Simulation summary

NiRuCu3 in Imm2; r²SCAN; conventional cell volume: 117.4 Å³; number of formula units Z: 2
La4InSbSe2 in P2/m; HSE; conventional cell volume (8 atoms): 253.5 Å³
o-Fe7C3 in Pnma; rVV10; conventional cell volume (Z = 4): 368.0 Å³
W3GeO8 in Pmmm; PET-MAD-S 1.6 (machine-learned potential); conventional cell volume (Z = 1): 128.3 Å³